First-principles data

| compound | space group | method | result |
|---|---|---|---|
| MgV₅O₁₂ | C2 | PBEsol | unit cell volume 475.1 Å³; number of formula units Z 2 |
| NbZrCoSi₂ | C2/m | PET-OMat-S (machine-learned potential) | cell volume (Z = 4) 303.6 Å³; volume per atom 15.18 Å³ |